At the PBEsol level, AgPF6 in Fm-3m shows a unit cell volume of 534.2 Å³, a number of atoms in the cell of 32 and a volume per atom of 16.69 Å³.

At the r2SCAN level, Al7Ca5Cu16La in P4/mmm, No. 123 shows a volume of the conventional unit cell of 954.7 Å³, a number of atoms in the cell of 58 and a volume per atom of 16.46 Å³.